DFT results

Q: What does HSE give for trigonal LaYGeCl2 (P3m1)?
A: The computed band-gap energy is 0.61 eV.